Simulation summary

Formula  Symmetry  Method  Formation enthalpy [eV atom⁻¹]
GdSiO3(OH)  P2_1/c  DFT (r2SCAN)  -2.91
Fr3OI  Pm-3m  DFT (r2SCAN)  -1.28